Cr4Al13Si4 [F-43m] | r²SCAN | E_hull: 29 meV atom⁻¹ | cohesive energy (E_coh): 3.90 eV per atom | density of states at the Fermi level: 0.18 per eV per atom | bare electronic specific heat coefficient γ: 9.0 mJ/(mol K²) | mass density: 3.50 g/cm3; vs measured: density 3.405 g/cm³ (α-(AlCrSi), cubic)
orthorhombic LaYGaSn [#38] | r²SCAN | E_hull: 69 meV atom⁻¹ | cohesive energy (E_coh): 4.35 eV per atom | density of states at the Fermi level: 0.41 per eV per atom | bare electronic specific heat coefficient γ: 3.88 mJ/(mol K²) | mass density: 6.16 g/cm3 | E_form (SOC): -0.814 eV per atom
monoclinic Ba2Mg2Pd [#15] | r²SCAN | E_hull: 87 meV atom⁻¹ | cohesive energy (E_coh): 2.58 eV per atom | density of states at the Fermi level: 0.70 per eV per atom | bare electronic specific heat coefficient γ: 8.25 mJ/(mol K²) | mass density: 4.29 g/cm3
Y3Al4Sn2 [P-62m] | r²SCAN | E_hull: 58 meV atom⁻¹ | cohesive energy (E_coh): 4.24 eV per atom | density of states at the Fermi level: 0.49 per eV per atom | bare electronic specific heat coefficient γ: 10.44 mJ/(mol K²) | mass density: 5.03 g/cm3 | E_form (SOC): -0.544 eV per atom
Ni2ZnP2 [C2/m] | r²SCAN | E_hull: 99 meV atom⁻¹ | cohesive energy (E_coh): 3.84 eV per atom | density of states at the Fermi level: 0.40 per eV per atom | bare electronic specific heat coefficient γ: 4.75 mJ/(mol K²) | mass density: 6.27 g/cm3
orthorhombic Ba3Bi5 [#43] | r2SCAN+rVV10 | E_hull: 2 meV atom⁻¹ | cohesive energy (E_coh): 3.33 eV per atom | density of states at the Fermi level: 0.38 per eV per atom | bare electronic specific heat coefficient γ: 7.28 mJ/(mol K²) | mass density: 7.82 g/cm3 | E_form (SOC): -0.904 eV per atom
tetragonal Ca6AgZn [#139] | r²SCAN | E_hull: 25 meV atom⁻¹ | cohesive energy (E_coh): 2.23 eV per atom | density of states at the Fermi level: 0.97 per eV per atom | bare electronic specific heat coefficient γ: 18.32 mJ/(mol K²) | mass density: 2.56 g/cm3
YFe2Co9 [P4/mbm] | r²SCAN | E_hull: 56 meV atom⁻¹ | cohesive energy (E_coh): 4.73 eV per atom | density of states at the Fermi level: 0.90 per eV per atom | bare electronic specific heat coefficient γ: 25.6 mJ/(mol K²) | mass density: 8.12 g/cm3
trigonal BiPdSe [#156] | r²SCAN | E_hull: 97 meV atom⁻¹ | cohesive energy (E_coh): 3.28 eV per atom | density of states at the Fermi level: 0.41 per eV per atom | bare electronic specific heat coefficient γ: 2.91 mJ/(mol K²) | mass density: 9.45 g/cm3 | E_form (SOC): -0.282 eV per atom; vs measured: BiPdSe (padmaite, P213): density 9.86 g/cm³
rhombohedral PrAgAl2 [#166] | r²SCAN | E_hull: 16 meV atom⁻¹ | density of states at the Fermi level: 0.55 per eV per atom | bare electronic specific heat coefficient γ: 5.20 mJ/(mol K²) | mass density: 6.05 g/cm3
V12AuAl3 [Pmmm] | r²SCAN | E_hull: 64 meV atom⁻¹ | cohesive energy (E_coh): 4.57 eV per atom | density of states at the Fermi level: 1.12 per eV per atom | bare electronic specific heat coefficient γ: 42.2 mJ/(mol K²) | mass density: 6.57 g/cm3 | E_form (SOC): -0.185 eV per atom
tetragonal Sr2NiIr3Ga4 [#115] | r²SCAN | E_hull: 39 meV atom⁻¹ | cohesive energy (E_coh): 4.67 eV per atom | density of states at the Fermi level: 0.38 per eV per atom | bare electronic specific heat coefficient γ: 9.0 mJ/(mol K²) | mass density: 9.68 g/cm3 | E_form (SOC): -0.558 eV per atom